Simulation summary

With r2SCAN+U+rVV10, we obtain for α-VO(SO4) [P4/n] a unit cell volume (Z = 2) of 153.7 Å³.

With PET-OMat-S (machine-learned potential), we obtain for Na2LuScTe4 [P2/m, No. 10] a unit cell volume of 242.6 Å³, a number of atoms in the cell of 8 and a volume per atom of 30.32 Å³.

Calculations on WMo [P4/nmm] with MS2 yield a unit cell volume (4 atoms) of 62.03 Å³.

Calculations on Cr2F7 [P-1, No. 2] with r²SCAN yield a unit cell volume (18 atoms) of 205.6 Å³ and a volume per atom of 11.42 Å³.

With GGA-PBEsol, we obtain for YNi2TaO6 [R3, No. 146] a unit cell volume (hexagonal axes, Z = 3) of 333.6 Å³.

With GGA-PBEsol, we obtain for Sc3C2 [R-3c, No. 167] a unit cell volume (hexagonal axes, 30 atoms) of 445.7 Å³.

Calculations on ZrRuIn [Cmcm] with PET-OMat-S (machine-learned potential) yield a unit cell volume (12 atoms) of 231.4 Å³.

With r²SCAN, we obtain for Ir2WAl [P4/mmm] a unit cell volume of 56.56 Å³ and a number of formula units Z of 1.

With r2SCAN+rVV10, we obtain for Sr7Zn5Si5 [P-6m2, No. 187] a unit cell volume of 466.6 Å³, a number of formula units Z of 1 and a volume per atom of 27.45 Å³.

Calculations on hexagonal Laves phase CaMg2 with GGA-PBE yield a unit cell volume of 338.9 Å³, a number of atoms in the cell of 12 and a volume per atom of 28.24 Å³.

With MACE-MPA-0 (machine-learned potential), we obtain for layered perovskite Sr2MoO4 [I4/mmm, No. 139] a unit cell volume of 207.0 Å³, a number of atoms in the cell of 14 and a volume per atom of 14.79 Å³.

With r²SCAN, we obtain for BaRuO4 [P21/c, No. 14] a unit cell volume of 413.8 Å³ and a number of formula units Z of 4.